First-principles data

Ga4Ti2Hf [I4/mmm] by r²SCAN (remark: metallic, and in good metals electrons carry most of the heat) → bulk over shear modulus 1.67, longitudinal sound speed 5.32 km/s, transverse sound speed 3.07 km/s, mean sound speed 3.40 km/s, Debye temperature 399 K, minimum lattice thermal conductivity 0.99 W/(m K)
Cs3Nb5O14 [P31m] by r²SCAN → electron density of states mass 4.1 m_e, effective density of conduction states at 300 K 2.1e+20 per cm³, distance to the next conduction band 0.00 eV, hole mass 7.8 m_e, hole density of states mass 13 m_e, effective density of valence states at 300 K 1.1e+21 per cm³